Simulation summary

Q: What does DFT (r2SCAN) give for Hf₆CoGa₂ [P-62m]?
A: The formation enthalpy is -0.39 eV/atom.